DFT results

When Li2PbGeS3Se in Cc is calculated with optB86b-vdW (remark: doubtful: it includes the strain energy of another functional's geometry), the relative energy taking the Cm atomic ordering with 50% unlike-species pairs as zero is 1.965 meV per atom.